## Mg$_2$CaN$_2$ (P$\bar{3}$m1, No. 164), Co substitutional on Mg
r2SCAN with HSE06 band edges results
E$_{ZPL}$ (electron capture, initial charge +1): 2.41 eV
lattice relaxation energy for electron capture by the +1 charge state: 0.99 eV
avg. phonon energy (e⁻ capture at q = +1): 50 meV
lower bound on the Huang–Rhys factor S for electron capture in charge state +1: 19.6
emission peak energy for radiative electron capture in charge state +1: 1.43 eV

## BiGdO$_4$ (P2$_1$/c, No. 14), at T = 300 K
r2SCAN results
κ$_L$: 3.1 W/mK
phonon thermal conductivity of the isotopically pure crystal: 3.1 W/mK
lattice thermal conductivity κ$_L$ for 100 nm grains: 2.3 W/mK
phonon thermal diffusivity: 1.3 mm²/s
ρc_v: 2.43 MJ/(m³ K)
specific-heat-weighted anharmonic phonon linewidth in percent of frequency: 2.4

## amorphous indium-gallium-zinc-oxygen (14.3 at.% In, 14.3 at.% Ga, 14.3 at.% Zn and 57.1 at.% O), missing O atom, mean of the individual site values
HSE06 results
remark: this method failed its lab check; a learned potential made the glass; only 4 of 12 sites gave a value
effective U for charge state +1: -0.79 eV

## Y$_6$Ge$_2$SiTe$_3$ (C2/m, No. 12)
r2SCAN+rVV10 results
mean imaginary dielectric constant ε₂ due to interband transitions at wavelengths of 800 to 2500 nm: 12